First-principles data

HSE run on GdHPo [P-6m2, #187] finished: calculated VBM–CBM gap = 2.15 eV
HSE run on MgLaZn(10-10) [P-62m, #189], 12.7 Å thick finished: calculated VBM–CBM gap = 0.00 eV
HSE run on C10H14O4 [C2, #5] finished: calculated VBM–CBM gap = 7.58 eV
r²SCAN run on Zr2PdCu [Amm2] finished: calculated VBM–CBM gap = 0.00 eV
HSE run on HfPdGe [P-62m, #189] finished: calculated VBM–CBM gap = 0.00 eV
HSE run on KCe(CO3)(PO4) [P2_1, #4] finished: calculated VBM–CBM gap = 2.81 eV
HSE run on Sn5Te4Se [I4/mmm, #139] finished: calculated VBM–CBM gap = 0.00 eV
evGW0@PBEsol run on NaCuBrI [P3m1, #156] finished: calculated VBM–CBM gap = 2.93 eV